DFT results

At the r2SCAN level, LuTaO4 (Immm) shows a cell volume (48 atoms) of 617.7 Å³.

According to PBE, Nb3VN4 (P-6m2) has a unit cell volume (Z = 1) of 83.20 Å³.

According to r2SCAN+rVV10, Cd2ZnSe2S (Cmc21) has a volume of the conventional unit cell of 601.2 Å³ and a number of formula units Z of 4.

According to MACE-MPA-0 (machine-learned potential), NaBiF6 (Fm-3m) has a unit cell volume (32 atoms) of 728.9 Å³.

According to GFN1-xTB (tight binding), ZrSSe (R3m) (remark: doubtful: it relaxed to a cell whose proportions differ from the given one's by over 8%) has a unit cell volume (hexagonal axes, 9 atoms) of 201.0 Å³.

At the PBEsol level, Ta2VMn3 (P63/mmc) shows a cell volume of 158.6 Å³ and a number of formula units Z of 2.

According to revPBE+D3, GaBr3 (P21/c) has a unit cell volume (Z = 4) of 508.5 Å³ and a volume per atom of 31.78 Å³.

At the PET-OMAD-S (machine-learned potential) level, Al2STe2 (Imm2) shows a cell volume (Z = 2) of 281.5 Å³.